According to PBEsol+DMFT, Ti3RuCoCu (space group I4/mmm, tetragonal) (+1.5% (001) biaxial strain, out-of-plane dimension fixed) has a linear specific heat coefficient γ of 23.388 mJ/(mol K²). According to PBEsol+DMFT, NbZnPt2 (space group P4/mmm, tetragonal) has a linear specific heat coefficient γ of 8.652 mJ/(mol K²). At the r2SCAN+rVV10 level, SrLaAuTe3 (space group Pnma, orthorhombic) shows a C_V at 50 K of 88.8 J/(mol K), a C_V at 100 K of 128.4 J/(mol K), a C_V at 200 K of 144.0 J/(mol K), a C_V at 298 K of 147.0 J/(mol K), a C_V at 600 K of 148.8 J/(mol K) and a C_V at 1000 K of 149.4 J/(mol K). At the DFT-r2SCAN level, PtGeTe (space group P213, cubic) shows a C_V at 50 K of 22.2 J/(mol K), a C_V at 100 K of 50.1 J/(mol K), a C_V at 200 K of 66.9 J/(mol K), a C_V at 298 K of 71.1 J/(mol K), a C_V at 600 K of 73.8 J/(mol K) and a C_V at 1000 K of 74.4 J/(mol K). According to DFT-r2SCAN, Hf2Ir (space group I4/mcm, tetragonal) has a convex hull distance ΔE_hull of 57 meV/atom, a cohesion energy of 7.37 eV/atom, a total density of states (TDOS) at E_F of 0.86 per eV per atom, a band-structure Sommerfeld coefficient γ_band of 6.12 mJ/(mol K²), a D_calc of 15.33 g/cm³ and a SOC-corrected formation energy of -0.767 eV/atom. According to DFT-r2SCAN, Ba2Pt4Ge3Sb (space group P-4m2, tetragonal) has a convex hull distance ΔE_hull of 52 meV/atom, a cohesion energy of 4.91 eV/atom, a total density of states (TDOS) at E_F of 0.51 per eV per atom, a band-structure Sommerfeld coefficient γ_band of 11.9 mJ/(mol K²), a D_calc of 10.64 g/cm³ and a SOC-corrected formation energy of -0.783 eV/atom. At the DFT-r2SCAN level, Sc6CoRh5 (space group Cmmm) shows a convex hull distance ΔE_hull of 3 meV/atom, a cohesion energy of 5.62 eV/atom, a total density of states (TDOS) at E_F of 0.26 per eV per atom, a band-structure Sommerfeld coefficient γ_band of 7.4 mJ/(mol K²) and a D_calc of 7.11 g/cm³. At the DFT-r2SCAN level, La9Rh4Ir2 (space group P-3c1, trigonal) shows a convex hull distance ΔE_hull of 27 meV/atom, a cohesion energy of 5.46 eV/atom, a total density of states (TDOS) at E_F of 0.48 per eV per atom, a band-structure Sommerfeld coefficient γ_band of 17.1 mJ/(mol K²), a D_calc of 7.64 g/cm³ and a SOC-corrected formation energy of -0.684 eV/atom. At the DFT-r2SCAN level, Na3Ba2B6O12F (space group P63/m) shows a vibrational entropy at 50 K of 41 J/(mol K), a vibrational entropy at 100 K of 134 J/(mol K), a vibrational entropy at 200 K of 310 J/(mol K), a vibrational entropy at 298 K of 451 J/(mol K), a vibrational entropy at 600 K of 763 J/(mol K) and a vibrational entropy at 1000 K of 1034 J/(mol K). According to PBEsol+DMFT, Co2CuSn (space group Amm2, orthorhombic) has a linear specific heat coefficient γ of 29.404 mJ/(mol K²). According to PBEsol+DMFT, Ta4V2FeRu (space group P4/mmm, tetragonal) (2/2 superlattice) has a linear specific heat coefficient γ of 13.680 mJ/(mol K²). At the DFT-r2SCAN level, SrLaPt (space group P4/mmm) shows a convex hull distance ΔE_hull of 14 meV/atom, a cohesion energy of 4.65 eV/atom, a total density of states (TDOS) at E_F of 0.69 per eV per atom, a band-structure Sommerfeld coefficient γ_band of 4.86 mJ/(mol K²), a D_calc of 6.54 g/cm³ and a SOC-corrected formation energy of -0.808 eV/atom. According to DFT-r2SCAN, β-NaFeO2-type MgSnN2 has a C_V at 50 K of 9.2 J/(mol K), a C_V at 100 K of 26.4 J/(mol K), a C_V at 200 K of 55.2 J/(mol K), a C_V at 298 K of 72.8 J/(mol K), a C_V at 600 K of 91.2 J/(mol K) and a C_V at 1000 K of 96.4 J/(mol K). At the r2SCAN, harmonic level, Co2Al9 (space group P21/c, monoclinic) shows a vib. entropy (298 K, r2SCAN) of 255 J/(mol K), a maximum Γ-point phonon frequency ω_max (r²SCAN, no non-analytic term correction) of 456 1/cm, a softest unstable phonon frequency calculated with the r2SCAN functional (negative, or 0 if there is none) of 0 1/cm, a softest optical mode frequency at the Γ point (r2SCAN, negative for an unstable mode) of 95 1/cm, a r²SCAN mean phonon frequency of 254 1/cm and a zero-point energy (ZPE) calculated with r2SCAN of 47.3 meV/atom. At the DFT-r2SCAN level, MnCo (space group P-6m2, hexagonal) shows a third-law entropy at 298.15 K of 49.42 J/(mol K). At the DFT-r2SCAN level, ScTaCoRu (space group F-43m, cubic) shows a convex hull distance ΔE_hull of 55 meV/atom, a cohesion energy of 6.18 eV/atom, a total density of states (TDOS) at E_F of 0.33 per eV per atom, a band-structure Sommerfeld coefficient γ_band of 3.08 mJ/(mol K²), a D_calc of 10.37 g/cm³ and a SOC-corrected formation energy of -0.427 eV/atom.